Formula & Space group & Functional & Result \\
\hline
RbZn4P3 & R-3m & PET-OMat-S+D3(BJ) (machine-learned potential) & unit cell volume (hexagonal axes, Z = 3) 483.4 Å³ \\
TiSiO$_4$ & P2/c & PET-OMAD-S (machine-learned potential) & volume of the unit cell (12 atoms) 106.7 Å³ \\